Sn2Se3S in P-1 by r2SCAN+rVV10 => in-plane m_e* 0.32 m0, electron effective mass m_n* (density of states) 0.64 m0, N_c at room temperature 1.3e+19 cm^-3, spacing of the two lowest CBs 0.01 eV, valence-band hole effective mass 1.0 m0, in-plane hole effective mass 1.0 m0
orthorhombic InSbSe3 in Cmc2_1, No. 36 by r2SCAN+rVV10 => in-plane m_e* 0.30 m0, electron effective mass m_n* (density of states) 0.50 m0, N_c at room temperature 8.8e+18 cm^-3, spacing of the two lowest CBs 0.46 eV, valence-band hole effective mass 0.47 m0, in-plane hole effective mass 0.35 m0
PbN2Cl2 in C2/m by r2SCAN+rVV10 => in-plane m_e* 0.46 m0, electron effective mass m_n* (density of states) 0.97 m0, N_c at room temperature 2.4e+19 cm^-3, spacing of the two lowest CBs 1.69 eV, valence-band hole effective mass 2.6 m0, in-plane hole effective mass 1.8 m0
monoclinic SnMnI4 in C2/m, No. 12 by r2SCAN+U+rVV10 => in-plane m_e* 0.35 m0, electron effective mass m_n* (density of states) 1.3 m0, N_c at room temperature 3.5e+19 cm^-3, CB1–CB2 separation within the CBM spin channel 0.05 eV, valence-band hole effective mass 0.67 m0, in-plane hole effective mass 0.58 m0
HTeO3 in Pna21 by r2SCAN+rVV10 => in-plane m_e* 4.0 m0, electron effective mass m_n* (density of states) 8.6 m0, N_c at room temperature 6.3e+20 cm^-3, spacing of the two lowest CBs 0.00 eV, valence-band hole effective mass 2.3 m0, in-plane hole effective mass 2.0 m0
(NH4)2Mn3(P2O7)2·2H2O in P21/c by r2SCAN+U+rVV10 => in-plane m_e* 0.49 m0, electron effective mass m_n* (density of states) 0.31 m0, N_c at room temperature 4.3e+18 cm^-3, CB1–CB2 separation within the CBM spin channel 1.11 eV, energy distance to the bottom of the conduction band of opposite spin 0.10 eV, hole density-of-states effective mass 18 m0
orthorhombic PuSI in Pmmn, No. 59 by r2SCAN+rVV10 => in-plane m_e* 4.0 m0, electron effective mass m_n* (density of states) 5.8 m0, N_c at room temperature 3.5e+20 cm^-3, CB1–CB2 separation within the CBM spin channel 0.00 eV, energy distance to the bottom of the conduction band of opposite spin 1.40 eV, valence-band hole effective mass 0.68 m0
monoclinic SnTe2Se6 in C2/m, No. 12 by r2SCAN+rVV10 => in-plane m_e* 0.21 m0, electron effective mass m_n* (density of states) 0.26 m0, N_c at room temperature 3.3e+18 cm^-3, spacing of the two lowest CBs 0.83 eV, valence-band hole effective mass 0.69 m0, in-plane hole effective mass 0.54 m0
monoclinic germanium arsenide by r2SCAN+rVV10 => in-plane m_e* 0.13 m0, electron effective mass m_n* (density of states) 0.17 m0, N_c at room temperature 1.8e+18 cm^-3, spacing of the two lowest CBs 0.14 eV, valence-band hole effective mass 0.35 m0, in-plane hole effective mass 0.51 m0
orthorhombic NaPSe4 in Ama2, No. 40 by r2SCAN+rVV10 => in-plane m_e* 0.10 m0, electron effective mass m_n* (density of states) 3.4 m0, N_c at room temperature 1.5e+20 cm^-3, spacing of the two lowest CBs 0.00 eV, valence-band hole effective mass 0.29 m0, in-plane hole effective mass 0.21 m0